Computed values

[PET-OMat-S (machine-learned potential)] Ga5P3Sb2 (space group I-4m2, #119): cell volume V = 485.3 Å³, number of formula units Z = 2
[r2SCAN+D4] CdGa2Ge2Te2Br2 (space group P-3m1, #164): cell volume V = 511.6 Å³, number of atoms in the cell = 18
[PBEsol] Sr2RuMnO6 (space group P4/mbm, #127) (remark: doubtful): cell volume V (20 atoms) = 227.4 Å³
[HISS] Sr2ZrPt3Sb4 (space group P-4m2, #115): cell volume V (10 atoms) = 239.9 Å³